Task: estimate the r2SCAN+U and HSE06 result for MnSc<sub>2</sub>VO<sub>6</sub> (manganese scandium vanadium oxide) (P1).
Answer: highest polar longitudinal frequency 775 cm-1

Task: estimate the r²SCAN result for Zr<sub>3</sub>Ni<sub>3</sub>Sb<sub>4</sub> (zirconium nickel antimonide) (I-43d).
Answer: highest polar longitudinal frequency 271 cm-1